PET-MAD-S 1.6 (machine-learned potential) gives tetragonal Hg4S3Se (space group I4/mmm) (in the Cd4S3Se lattice) a lowest zone-center optical phonon frequency (negative if imaginary) of 43.11 cm⁻¹.

HSE06 + spin-orbit coupling predicts that ZnSe/MgS0.9375Te0.0625 on GaAs(110) has a conduction band offset E_c(MgS0.9375Te0.0625) − E_c(ZnSe) of 0.565 eV, a valence band offset E_v(ZnSe) − E_v(MgS0.9375Te0.0625) of 0.761 eV, a calculated band gap E_g of ZnSe of 2.32 eV and a calculated band gap E_g of MgS0.9375Te0.0625 of 3.64 eV.

r2SCAN gives FeRuIr4 (space group Pmmm) a compression modulus of 323 GPa.

r2SCAN+rVV10 predicts that Fm-3m LaSe(100) on P63/mcm Ta5N6(0001) has a work per unit area to separate the interface into two free surfaces of 1.69 J/m2, a closest atomic contact across the interface of 2.53 Å and a work function difference (LaSe minus Ta5N6) of -1.70 eV.